Simulation summary

crystal & space group & case & method & S at carrier concentration 1e+18 cm⁻³ and T = 300 K [μV K⁻¹] & S at carrier concentration 1e+19 cm⁻³ and T = 300 K [μV K⁻¹] & S at carrier concentration 1e+20 cm⁻³ and T = 300 K [μV K⁻¹] & S at carrier concentration 1e+21 cm⁻³ and T = 300 K [μV K⁻¹] \\
\hline
ZnBeSe2 & No. 31 & electrons & HSE06 + SOC & -292 & -128 & -118 & -62 \\